Computed values

crystal; symmetry; theory; remark; result
SrAu9Al2; I41/amd; r2SCAN; -; "volume of the conventional unit cell 908.2 Å³; number of formula units Z 4"
Ag8Au; No. 139; r2SCAN; -; volume of the conventional unit cell (18 atoms) 311.4 Å³
Fe2TaB; No. 63; HSE06; doubtful; volume of the conventional unit cell (Z = 4) 185.4 Å³
PbGe5C2; P3m1; GFN1-xTB (tight binding); -; volume of the conventional unit cell (Z = 2) 310.4 Å³
carlinite (Tl2S); -; r2SCAN; -; "volume of the conventional unit cell (hexagonal axes, 81 atoms) 2478 Å³; volume per atom 30.59 Å³"
NiNb; No. 123; MACE-MPA-0 (machine-learned potential); -; volume of the conventional unit cell (Z = 1) 28.85 Å³
Al4NiCo2Rh; No. 166; PET-OMat-S (machine-learned potential); -; "volume of the conventional unit cell (hexagonal axes, 24 atoms) 294.7 Å³; volume per atom 12.28 Å³"
Al6P5N; No. 157; PBE; -; volume of the conventional unit cell (Z = 1) 227.0 Å³
fluorite CaF2; -; PBE+D3; -; "volume of the conventional unit cell 163.6 Å³; number of atoms in the cell 12"
PtPd2Ba; No. 166; r2SCAN; -; "volume of the conventional unit cell (hexagonal axes) 735.5 Å³; number of formula units Z 9"
V2Pb2SrO8; No. 166; r2SCAN; -; "volume of the conventional unit cell (hexagonal axes, Z = 3) 562.9 Å³; volume per atom 14.43 Å³"
LuNaO2; No. 194; PBEsol; -; "volume of the conventional unit cell (8 atoms) 105.7 Å³; volume per atom 13.21 Å³"
CaSb2SnO6; No. 146; MACE-MPA-0 (machine-learned potential); -; volume of the conventional unit cell (hexagonal axes, Z = 3) 506.1 Å³
Ca2Ti3O8; C2/m; r2SCAN; -; "volume of the conventional unit cell 319.5 Å³; number of formula units Z 2"
AgZr3N; No. 63; r2SCAN; -; "volume of the conventional unit cell (20 atoms) 354.2 Å³; volume per atom 17.71 Å³"
Mg3TiNi4; P4/mmm; r2SCAN; -; volume of the conventional unit cell (Z = 1) 110.1 Å³
AlZnScO4; No. 160; MACE-MPA-0 (machine-learned potential); -; "volume of the conventional unit cell (hexagonal axes, 21 atoms) 243.9 Å³; volume per atom 11.61 Å³"
Cu2CdGeS4; C2; PBEsol; -; "volume of the conventional unit cell 311.3 Å³; number of formula units Z 2; volume per atom 19.46 Å³"
Ga2Y; No. 63; PBEsol; -; volume of the conventional unit cell (12 atoms) 247.1 Å³
MoZn2NiO6; No. 146; PBE+U; -; "volume of the conventional unit cell (hexagonal axes, 30 atoms) 327.6 Å³; volume per atom 10.92 Å³"
Nb2Pd3Se8; No. 55; MACE-MPA-0+D3(BJ) (machine-learned potential); -; "volume of the conventional unit cell 571.1 Å³; number of formula units Z 2; volume per atom 21.97 Å³"
MnCdTe2; No. 25; PBEsol; not the ground state; "volume of the conventional unit cell 386.3 Å³; number of formula units Z 3; volume per atom 32.19 Å³"
CuAg3Ge2S4Te2; P1; r2SCAN+D3(BJ); -; "volume of the conventional unit cell 282.4 Å³; number of atoms in the cell 12; volume per atom 23.53 Å³"
AcBaC4; No. 12; r2SCAN; -; "volume of the conventional unit cell 248.4 Å³; number of formula units Z 2"